Calculated properties

La$_3$Cu$_3$Bi$_4$ (space group I$\bar{4}$3d, #220) was studied in r2SCAN+rVV10 and r2SCAN, where its effective e$_{33}$ along the optimum direction equals 0.40 C/m², its maximum longitudinal piezoelectric strain coefficient equals 4.2 pC/N, its largest shear piezoelectric modulus d equals 7.3 pC/N, its magnitude of the hydrostatic piezoelectric coefficient d$_h$ equals 0.0 pC/N, its largest longitudinal open-circuit electric field per unit uniaxial stress equals 15.5 mV m/N and its maximum thickness-mode electromechanical coupling coefficient k_t² equals 0.4 %.